At the DFT-PBE level, Ba2LaTaO6 [R-3] shows a conventional cell volume (hexagonal axes) of 497.3 Å³ and a number of atoms in the cell of 30.
According to PET-OMat-S (machine-learned potential), Ti$_{3}$IrSi$_{4}$ [Pm] has a unit cell volume of 116.3 Å³ and a number of formula units Z of 1.
At the PET-MAD-S 1.6 (machine-learned potential) level, Fr$_{2}$Rb$_{6}$Te$_{3}$Se [Fmm2] shows a volume of the unit cell of 2486 Å³ and a number of formula units Z of 4.
At the DFT-r2SCAN level, BaAgRuO$_{5}$ [Imma] shows a unit cell volume (Z = 4) of 454.4 Å³.
According to DFT-PBEsol, Sr$_{2}$AgMg [Amm2] has a volume of the unit cell of 270.6 Å³ and a number of atoms in the cell of 8.
According to DFT-r2SCAN, Ir$_{8}$Zn$_{4}$GaSi$_{3}$ [P1] has a volume of the conventional unit cell of 425.3 Å³ and a number of atoms in the cell of 32.
At the DFT-PBEsol level, TaHgCu [P4/nmm] shows a unit cell volume (Z = 2) of 100.9 Å³ and a volume per atom of 16.81 Å³.
At the DFT-PBEsol level, Sn$_{3}$Ge$_{2}$Pb$_{7}$ [P3m1] shows a unit cell volume (Z = 1) of 437.3 Å³.
At the DFT-r2SCAN level, gamma-magnesium hydride shows a cell volume (12 atoms) of 118.6 Å³ and a volume per atom of 9.880 Å³.
According to DFT-r2SCAN, ThMnC [P4$_{2}$/mmc] has a unit cell volume of 108.8 Å³ and a number of formula units Z of 2.
At the PET-MAD-S 1.6 (machine-learned potential) level, hexagonal GeSb2Te4 [R-3m] shows a conventional cell volume (hexagonal axes, 21 atoms) of 628.1 Å³.
According to vdW-DF, Ba$_{2}$SrZrTi$_{2}$O$_{9}$ [Cmmm] has a cell volume V (Z = 2) of 417.8 Å³.
At the DFT-r2SCAN level, ScInN$_{2}$ [P4/mmm] shows a cell volume V of 48.49 Å³ and a number of formula units Z of 1.
According to vdW-DF-cx, beryllium [P6$_{3}$/mmc] has a unit cell volume of 16.02 Å³ and a number of atoms in the cell of 2.
According to DFT-HSE06, Ti2NiAl3 [P63/mmc] (remark: doubtful) has a unit cell volume of 177.9 Å³ and a number of atoms in the cell of 12.
At the r²SCAN+U level, Li$_{2}$VF$_{5}$ [C2/c] shows a cell volume V of 333.4 Å³ and a number of atoms in the cell of 32.
According to MACE-MPA-0+D3(BJ) (machine-learned potential), Ca2Al7GaO14 [P1] has a unit cell volume (24 atoms) of 304.7 Å³ and a volume per atom of 12.70 Å³.
At the revTPSS level, In4Se3 [Pnnm] shows a cell volume V (Z = 4) of 764.1 Å³.
At the DFT-PBEsol level, Cd$_{4}$HgZnSe$_{6}$ [P3m1] shows a unit cell volume of 327.3 Å³ and a number of formula units Z of 1.
At the MACE-MPA-0 (machine-learned potential) level, Fe$_{3}$Pd [Immm] shows a volume of the conventional unit cell (Z = 2) of 103.9 Å³.
According to DFT-PBEsol, TaTe$_{3}$Se [Ama2] has a unit cell volume of 540.1 Å³ and a number of formula units Z of 4.
At the DFT-r2SCAN level, W26C27 [P-6m2] shows a unit cell volume of 560.2 Å³ and a number of formula units Z of 1.
According to r²SCAN+D3(BJ), C5H14ClN3 [P21/c] has a unit-cell volume of 783.6 Å³ and a number of formula units Z of 4.
According to DFT-r2SCAN, ordered K$_{0.5}$Li$_{0.5}$F [P4/mmm] has a volume of the unit cell (4 atoms) of 56.04 Å³.
According to optB88-vdW, B2 CaCd [Pm$\bar{3}$m] has a cell volume (2 atoms) of 55.50 Å³.
According to MACE-MPA-0 (machine-learned potential), Tl2Cu2SnS4 [Ibam] has a conventional cell volume (36 atoms) of 859.7 Å³.
According to BEEF-vdW, KHCl2 [R-3m] has a volume of the conventional unit cell (hexagonal axes, Z = 3) of 384.6 Å³ and a volume per atom of 32.05 Å³.
At the DFT-r2SCAN level, LaW$_{2}$B$_{6}$ [Immm] shows a unit cell volume (18 atoms) of 193.3 Å³.
At the DFT-r2SCAN level, NaTl-type LiCd [Fd-3m] shows a unit cell volume of 297.0 Å³ and a number of atoms in the cell of 16.
At the SCAN+rVV10 level, ZnHfN$_{2}$ [I4$_{1}$/amd] shows a cell volume V of 177.6 Å³ and a number of atoms in the cell of 16.
According to DFT-PBEsol, Mn$_{3}$Fe$_{3}$Pd$_{2}$Ni$_{4}$ [P2/m] has a unit cell volume of 145.6 Å³ and a number of atoms in the cell of 12.
According to PET-MAD-S 1.6 (machine-learned potential), RbKAlF$_{5}$ [Pmmm] has a unit-cell volume of 135.1 Å³ and a number of atoms in the cell of 8.